First-principles data

Ga₃BP₃Sb in No. 38 by HSE06 hybrid DFT => cell volume 316.3 Å³, number of formula units Z 2
SrSiO3 in Pm-3m by MACE-MPA-0+D3(BJ) (machine-learned potential) => cell volume 49.28 Å³, number of formula units Z 1, volume per atom 9.856 Å³
MgHfAu₂ in No. 123 by r2SCAN meta-GGA => cell volume 73.68 Å³, number of formula units Z 1, volume per atom 18.42 Å³
Tl₂MnO₄ in No. 12 by r2SCAN+rVV10 => cell volume (Z = 4) 456.7 Å³
RuCoAl4 in R-3m by PET-OMat-S (machine-learned potential) => cell volume (hexagonal axes, Z = 3) 287.4 Å³, volume per atom 15.97 Å³
Mn₆Co₅Ga in No. 47 by r2SCAN meta-GGA => cell volume 143.2 Å³, number of formula units Z 1
CaMoF₆ in No. 225 by r2SCAN+U => cell volume (Z = 4) 597.8 Å³
NbCo₂Cu in No. 123 by DFT (PBEsol) => cell volume 47.73 Å³, number of atoms in the cell 4
CaH₂ in No. 225 by PET-MAD-S 1.6 (machine-learned potential) => cell volume (Z = 4) 156.2 Å³
SmNi2As2 in I4/mmm by r2SCAN meta-GGA => cell volume 162.7 Å³, number of atoms in the cell 10
TiNb₂ in No. 139 by r2SCAN meta-GGA => cell volume (Z = 2) 106.1 Å³
SrPbC₄N₄S₄ in No. 5 by SevenNet-l3i5 (machine-learned potential) => cell volume 558.1 Å³, number of formula units Z 2
Na₅Cd₁₂In₁₂ in No. 217 by r2SCAN meta-GGA => cell volume 1395 Å³, number of formula units Z 2, volume per atom 24.06 Å³
Re2VSe5Te in Cm by rev-vdW-DF2 => cell volume (Z = 2) 380.3 Å³
La3Ga4 in Immm by r2SCAN+SOC => cell volume (14 atoms) 368.5 Å³
Cd₃SSeTe in No. 44 by DFT (PBE) => cell volume 365.5 Å³, number of atoms in the cell 12, volume per atom 30.46 Å³
Sr₄As₂Se in No. 122 by r2SCAN meta-GGA => cell volume (Z = 4) 843.9 Å³
LaYCo2CSi2 in Cm by r2SCAN meta-GGA => cell volume 229.2 Å³, number of formula units Z 2
(P₄NH₃S₄)(NH₃) in No. 1 by r2SCAN+D4 => cell volume (Z = 1) 267.7 Å³
VIrRhZn in Imm2 by HSE06 hybrid DFT => cell volume (8 atoms) 107.0 Å³, volume per atom 13.38 Å³
Ag₃Pd in No. 221 by rev-vdW-DF2 => cell volume 66.11 Å³, number of atoms in the cell 4
GaAlSeS in No. 156 by r2SCAN+D3(BJ) => cell volume 185.7 Å³, number of formula units Z 2, volume per atom 23.21 Å³
GdMg₈Ru in No. 123 by DFT (PBE) => cell volume (Z = 2) 449.2 Å³
Nb₆CN₂ in No. 162 by PET-OMat-S (machine-learned potential) => cell volume (9 atoms) 125.7 Å³
SnGe₄Si in No. 119 by r2SCAN meta-GGA => cell volume 290.0 Å³, number of formula units Z 2, volume per atom 24.17 Å³
SrCuSeF in No. 129 by AM05 => cell volume (Z = 2) 141.6 Å³, volume per atom 17.70 Å³
CdIn₂SiO₆ in No. 148 by PET-OMAD-S (machine-learned potential) => cell volume (hexagonal axes) 342.3 Å³, number of formula units Z 3, volume per atom 11.41 Å³
ScMg3 in P63/mmc by r2SCAN meta-GGA => cell volume (Z = 2) 182.6 Å³, volume per atom 22.82 Å³
AlAsS₄ in No. 82 by DFT-LDA => cell volume 262.8 Å³, number of atoms in the cell 12, volume per atom 21.90 Å³
CuIn₃N₂S₂ in No. 115 by DFT (PBEsol) => cell volume 143.5 Å³, number of formula units Z 1
rutile TiO₂ by SevenNet-0 (machine-learned potential) => cell volume 64.21 Å³, number of formula units Z 2
Ca₂TiSnO₆ in No. 123 by DFT (PBEsol) => cell volume (10 atoms) 121.9 Å³